| formula | space group | theory | result |
|---|---|---|---|
| In3Pt2Pd7 | #69 | r²SCAN | energy above hull 16 meV/atom; cohesive energy 4.41 eV/atom; states at Fermi level 0.41 per eV per atom; unenhanced Sommerfeld coefficient 11.6 mJ/(mol K²); density 12.74 g/cm³; formation energy with spin-orbit coupling -0.460 eV/atom |
| B2 AlRu | - | PBEsol+DMFT | electronic heat capacity coefficient γ 4.578 mJ/(mol K²) |
| Ga3AcSr | #63 | r²SCAN | energy above hull 4 meV/atom; cohesive energy 3.42 eV/atom; states at Fermi level 0.54 per eV per atom; unenhanced Sommerfeld coefficient 6.40 mJ/(mol K²); density 6.20 g/cm³; formation energy with spin-orbit coupling -0.653 eV/atom |
| SnAlEu | #194 | r²SCAN | energy above hull 0.0 meV/atom; cohesive energy 3.59 eV/atom; states at Fermi level 0.20 per eV per atom; unenhanced Sommerfeld coefficient 1.41 mJ/(mol K²); density 6.15 g/cm³; formation energy with spin-orbit coupling -0.584 eV/atom |
| Sc4VP5 | Immm | PBEsol+DMFT | electronic heat capacity coefficient γ 39.90 mJ/(mol K²) |
| TiNb3CN3 | Pm-3m | PBEsol+DMFT | electronic heat capacity coefficient γ 9.520 mJ/(mol K²) |
| CaMg3Cu2 | P6/mmm | r²SCAN | energy above hull 94 meV/atom; cohesive energy 2.54 eV/atom; states at Fermi level 0.40 per eV per atom; unenhanced Sommerfeld coefficient 5.70 mJ/(mol K²); density 3.20 g/cm³ |
| IrRuGdGe2 | #119 | r²SCAN | energy above hull 0.0 meV/atom; cohesive energy 5.83 eV/atom; states at Fermi level 0.34 per eV per atom; unenhanced Sommerfeld coefficient 4.00 mJ/(mol K²); density 11.15 g/cm³; formation energy with spin-orbit coupling -0.781 eV/atom |